Simulation summary

La2MgIr5B2 in P4/mbm by r2SCAN -> field gradient Vzz (La) 31.9 ×10²¹ V/m², field gradient's asymmetry (La) 0.12, quadrupole coupling size (La) 159 MHz, highest NQR line (La) 34.0 MHz, field gradient Vzz (Mg) 0.54 ×10²¹ V/m², field gradient's asymmetry (Mg) 0.00
ScNiSi in Pnma, orthorhombic by r2SCAN -> phonon energy below which half of the resistivity at 77 K lies 17 meV
ScPSe3 in R-3, rhombohedral by r2SCAN+rVV10 -> field gradient Vzz (Sc) -0.21 ×10²¹ V/m², field gradient's asymmetry (Sc) 0.00, quadrupole coupling size (Sc) 1.14 MHz, highest NQR line (Sc) 0.245 MHz, field gradient Vzz (P) -3.41 ×10²¹ V/m², field gradient's asymmetry (P) 0.00
SrCu9Si4 in I4/mcm by r2SCAN -> field gradient Vzz (Sr) -0.91 ×10²¹ V/m², field gradient's asymmetry (Sr) 0.00, quadrupole coupling size (Sr) 6.71 MHz, highest NQR line (Sr) 1.12 MHz, field gradient Vzz (Si) -1.76 ×10²¹ V/m², field gradient's asymmetry (Si) 0.77
wolframite-type scandium niobate, biaxially strained by +3% in the (001) plane, cell otherwise fixed by r2SCAN -> energy relative to the unstrained cell 25.36 meV/atom, mean in-plane stress, positive in tension 10.85 GPa
Ba2AuN in R3m by GW (G0W0 from r2SCAN) -> theoretical band gap 1.21 eV
LiThAgAsP in P3m1, trigonal, non-spin-polarized by HSEsol -> volume 20.8 Å³ per atom
MoGeSi in P4/nmm, tetragonal, (100) surface, 5.1 Å thick by r2SCAN+SOC (remark: doubtful: it includes the strain energy of another functional's geometry) -> surface energy 2.10 J/m²